First-principles data

| Formula | Symmetry | Theory | Electron–phonon coupling constant times mean square phonon energy (r2SCAN, including any spin–orbit correction) [meV²] | α²F-weighted log-average phonon energy from r2SCAN, including any correction for SOC [meV] |
|---|---|---|---|---|
| WC-type vanadium(III) nitride | P-6m2 | r²SCAN | 163 | 38.2 |